DFT results

CsY2TlSe4 (P-6m2, hexagonal) was studied in rVV10+SOC, where its unit cell volume equals 248.2 Å³ and its number of atoms in the cell equals 8.
NiMnO2 (Pnnm, orthorhombic) was studied in r²SCAN+U, where its unit cell volume equals 80.88 Å³, its number of formula units Z equals 2 and its volume per atom equals 10.11 Å³.
Cs3AuSn4 (Pmmn, orthorhombic) was studied in DFT-r2SCAN, where its unit-cell volume equals 701.8 Å³ and its number of atoms in the cell equals 16.
β-tin germanium (I4_1/amd, tetragonal) was studied in r²SCAN+rVV10, where its conventional cell volume (4 atoms) equals 73.76 Å³.
Zr3Ru4Zn (R-3m, rhombohedral) was studied in DFT-r2SCAN, where its unit-cell volume (hexagonal axes) equals 390.7 Å³ and its number of atoms in the cell equals 24.
YInS2 (R-3m, rhombohedral) was studied in optB86b-vdW, where its volume of the conventional unit cell (hexagonal axes, 12 atoms) equals 302.8 Å³.
ordered Ge0.25Si0.75O2 (C2/m, monoclinic) was studied in PET-MAD-S 1.6 (machine-learned potential), where its unit cell volume equals 195.9 Å³ and its number of atoms in the cell equals 24.
Within PBEsol+D3, Sb4SeTe5 (Cm, monoclinic) is found to have a unit-cell volume of 605.6 Å³, a number of formula units Z of 2 and a volume per atom of 30.28 Å³.
Within DFT-r2SCAN, Cd3Mg2Se3TeS (Cm, monoclinic) is found to have a volume of the unit cell of 563.4 Å³, a number of formula units Z of 2 and a volume per atom of 28.17 Å³.
Within GFN1-xTB (tight binding), CuPt-ordered GaAlAs2 is found to have a unit cell volume (hexagonal axes) of 273.8 Å³, a number of formula units Z of 3 and a volume per atom of 22.82 Å³.
CrAgSi (Pnma, orthorhombic) was studied in DFT-PBE, where its cell volume V (Z = 4) equals 185.6 Å³.
Within N12, Pt4GeS4Se (R3m, rhombohedral) is found to have a volume of the conventional unit cell (hexagonal axes, Z = 3) of 484.1 Å³.
Within r²SCAN+rVV10, C13H14BrNO (P2_1, monoclinic) is found to have a unit-cell volume (Z = 2) of 581.4 Å³ and a volume per atom of 9.690 Å³.
Within DFT-PBEsol, VGa2Al8 (P-1, triclinic) is found to have a volume of the conventional unit cell of 173.2 Å³, a number of formula units Z of 1 and a volume per atom of 15.75 Å³.
ordered Al0.75In0.25N (I4/mmm, tetragonal) was studied in DFT-PBEsol, where its unit cell volume (16 atoms) equals 152.5 Å³.
ordered CdSe0.5Te0.5 (P3m1, trigonal) was studied in Stillinger-Weber (force field), where its volume of the conventional unit cell (4 atoms) equals 122.9 Å³.
Within DFT-PBE, ScPb2BiO6 (Imm2, orthorhombic) is found to have a cell volume of 301.5 Å³ and a number of atoms in the cell of 20.
Pt2Al (P6_3/mmc, hexagonal) was studied in EAM (force field) (remark: doubtful: it relaxed to a cell whose proportions differ from the given one's by over 8%), where its cell volume equals 92.70 Å³, its number of atoms in the cell equals 6 and its volume per atom equals 15.45 Å³.
Sc2O3 (scandia) (C2/m, monoclinic) was studied in DFT-PBEsol, where its volume of the conventional unit cell (20 atoms) equals 237.1 Å³.
Ru3Ga (Fm-3m, cubic) was studied in PET-OMat-S (machine-learned potential), where its unit-cell volume equals 227.1 Å³ and its number of formula units Z equals 4.
NbSiSb (P4/nmm, tetragonal) was studied in DFT-PBEsol, where its cell volume (Z = 2) equals 107.3 Å³.
Bi2MoO6 (I-42m, tetragonal) was studied in DFT-r2SCAN, where its unit cell volume (18 atoms) equals 281.9 Å³.
Within DFT-HSE06, KCu2PO4 (I4/mcm, tetragonal) is found to have a unit cell volume (Z = 4) of 537.6 Å³.
TlSn2AsTe2 (P-3m1, trigonal) was studied in r²SCAN+rVV10, where its volume of the conventional unit cell equals 176.3 Å³ and its number of atoms in the cell equals 6.
Within DFT-PBEsol, Sr5OSe4 (I4/mmm, tetragonal) is found to have a unit cell volume (20 atoms) of 552.8 Å³.
Y6UO12 (R-3) was studied in PBEsol+U, where its unit cell volume (hexagonal axes, Z = 3) equals 789.0 Å³ and its volume per atom equals 13.84 Å³.
PtGe3 (Im-3, cubic) was studied in DFT-r2SCAN, where its cell volume V (Z = 8) equals 646.7 Å³.
Hf4Pt4AlInSb2 (I-4, tetragonal) was studied in r²SCAN+rVV10, where its conventional cell volume (24 atoms) equals 496.8 Å³.
Within PET-OMat-S (machine-learned potential), TaW (Pm-3m, cubic) is found to have a conventional cell volume (Z = 1) of 34.16 Å³.
Within DFT-PBE, Ga3LuO6 (R3, rhombohedral) is found to have a unit cell volume (hexagonal axes) of 328.0 Å³ and a number of atoms in the cell of 30.
Within DFT-PBEsol, rock-salt cadmium telluride (Fm-3m, cubic) (remark: doubtful) is found to have a volume of the conventional unit cell of 216.8 Å³ and a number of atoms in the cell of 8.
Ca9Sb2Te6 (R-3, rhombohedral) was studied in r²SCAN+rVV10, where its volume of the conventional unit cell (hexagonal axes) equals 1750 Å³ and its number of formula units Z equals 3.